Computed values

At the DFT (r2SCAN) level, Nb$_{3}$Cu$_{2}$ in I4/mmm shows a unit cell volume (10 atoms) of 156.5 Å³.